{"formula": "Sn2Ag2Sr", "sg": "No. 139", "xc": "vdW-DF2", "cell volume [Å³]": 295.6, "number of formula units Z": 2, "volume per atom [Å³]": 29.56}